DFT results

Calculations on trigonal Sn₃S₅Se (P3m1) with PET-OMat-S+D3(BJ) (machine-learned potential) yield a volume of the conventional unit cell of 208.8 Å³ and a number of formula units Z of 1.
With r²SCAN+rVV10, we obtain for monoclinic MnCo₃Ga₂ (P2/m) a volume of the conventional unit cell (Z = 1) of 69.37 Å³ and a volume per atom of 11.56 Å³.
With r²SCANh, we obtain for monoclinic Zn₁₆HfTi₇O₃₂ (C2/m) a cell volume V of 1213 Å³, a number of formula units Z of 2 and a volume per atom of 10.83 Å³.
Calculations on rhombohedral Hf₃Fe₄Sn (R3̄m) with MACE-MPA-0 (machine-learned potential) yield a unit cell volume (hexagonal axes) of 364.3 Å³ and a number of formula units Z of 3.
With GGA-PBEsol, we obtain for PtCu2 (I4/mmm) a cell volume (6 atoms) of 75.48 Å³.
Calculations on γ-In₂Se₃ (P6₁) with GGA-PBEsol yield a volume of the unit cell of 861.5 Å³ and a number of formula units Z of 6.
With r²SCAN+D3(BJ)-ATM, we obtain for triclinic C₃H₅N₉ (P1̄) a conventional cell volume (Z = 2) of 329.7 Å³.
With GGA-PBEsol, we obtain for TiRu2RhAl2 (P4mm) a unit cell volume (6 atoms) of 81.17 Å³.
Calculations on cubic UTi₂ (Fd3̄m) with r²SCAN yield a cell volume V of 442.9 Å³ and a number of formula units Z of 8.
With r²SCAN, we obtain for rhombohedral Mg₂Cd₄ZnS₇ (R3m) a volume of the conventional unit cell (hexagonal axes) of 997.0 Å³ and a number of formula units Z of 3.
Calculations on MgP2 (I4122) with r²SCAN yield a conventional cell volume (Z = 4) of 258.8 Å³ and a volume per atom of 21.57 Å³.
Calculations on rhombohedral CdMoF₆ (R3̄) with MACE-MPA-0 (machine-learned potential) (remark: doubtful: it relaxed to a cell whose proportions differ from the given one's by over 8%) yield a unit cell volume (hexagonal axes, Z = 3) of 451.9 Å³ and a volume per atom of 18.83 Å³.
Calculations on cubic Ti₆In₂O (Fm3̄m) with HSE yield a cell volume V of 572.5 Å³ and a number of atoms in the cell of 36.
Calculations on tetragonal LaNiP (I4₁md) with r²SCAN yield a unit cell volume (Z = 4) of 228.8 Å³.
Calculations on tetragonal Cs₄RbVO₄ (I4₁/a) with r²SCAN+rVV10 yield a unit cell volume of 1923 Å³ and a number of atoms in the cell of 40.
With r²SCAN+D3(BJ)-ATM, we obtain for monoclinic Sr₂ZnO₂I₂ (C2/m) a volume of the unit cell of 343.1 Å³, a number of formula units Z of 2 and a volume per atom of 24.51 Å³.
Calculations on hexagonal In₂CuSn₃ (P6₃/mmc) with r²SCAN yield a unit cell volume of 304.9 Å³ and a number of formula units Z of 2.
With r²SCAN, we obtain for Li2WO4-IV (C2/c) a unit cell volume (28 atoms) of 281.1 Å³.
Calculations on YSc2N3 (Immm) with SevenNet-0 (machine-learned potential) yield a unit cell volume (12 atoms) of 151.8 Å³ and a volume per atom of 12.65 Å³.
Calculations on Nb4CN3 (Pmm2) with GGA-PBE yield a unit cell volume (Z = 2) of 173.2 Å³.
With AM05, we obtain for hexagonal HfNiAs (P6₃/mmc) a unit cell volume of 91.24 Å³, a number of atoms in the cell of 6 and a volume per atom of 15.21 Å³.
Calculations on hexagonal CaGdAgF₆ (P6̄) with r²SCAN yield a unit cell volume (Z = 1) of 115.8 Å³.
With r²SCAN, we obtain for tetragonal HfCuSiP (P4/nmm) a volume of the unit cell of 119.1 Å³ and a number of atoms in the cell of 8.
Calculations on Ag2CrO4 (Pnma) with r²SCAN yield a unit cell volume of 383.3 Å³ and a number of formula units Z of 4.